{"formula": "ordered Ba0.5Sr0.5CuGe", "sg": "P-3m1", "xc": "r2SCAN", "magnitude of C_Q(Sr) [MHz]": 25.5, "frequency of the uppermost Sr NQR line [MHz]": 4.26, "principal EFG component V_zz at the Cu site [×10²¹ V/m²]": 3.69, "asymmetry parameter η of the Cu EFG tensor": 0.00, "magnitude of C_Q(Cu) [MHz]": 19.6, "frequency of the uppermost Cu NQR line [MHz]": 9.81}
{"formula": "ZnGa2O4(001)–CuZn(110) interface", "xc": "r²SCAN+rVV10", "remark": "this method failed a lab check: a work of adhesion's change between two substrates", "ideal work of separation (W_sep) [J m-2]": 1.05, "W_ad (capped at 2γ_metal) [J m-2]": 1.05, "equilibrium contact angle [deg]": 111}